Computed values

Compound, Space group, Theory, Remark, Result
F5K5O6Ti3, "P2_1, monoclinic", r²SCAN+rVV10, -, magnetic moment 0.00 μB per formula unit
CrDyO3, "Pnma, orthorhombic", r²SCAN+U, 4f moments left out, net moment 0.00 μB/formula unit
AsSb3Te2, "P3m1, trigonal", r²SCAN+D4, -, magnetic moment per formula unit 0.00 μB
La2DyAg, I4/mmm, hybrid DFT (HSE06), another spin order may be lower, net magnetic moment 5.65 μB per formula unit
F7TiV, "Imma, orthorhombic", r²SCAN+U, -, total spin moment per formula unit 0.00 μB
B3K2Na3, "P-4m2, tetragonal", DFT (r2SCAN), the magnetic order is undecided, total magnetic moment per formula unit 0.09 μB
orthorhombic CrLaO3, -, DFT (r2SCAN), -, net moment 0.00 μB/formula unit
F36WY11, "P1, triclinic", DFT (r2SCAN), the magnetic order is undecided, total magnetic moment 3.00 μB per formula unit
In4SSe5, "C2/m, monoclinic", r²SCAN+rVV10, -, magnetic moment 0.00 μB per formula unit
Cr3O5, "C2/c, monoclinic", r²SCAN+U, -, net moment 8.0 μB/formula unit
C2TeTm2, "C2/c, monoclinic", r²SCAN+rVV10, 4f moments left out, net moment 0.00 μB per formula unit
Ir2KSb2, "P4/nmm, tetragonal", r²SCAN+rVV10, -, magnetic moment per formula unit 0.00 μB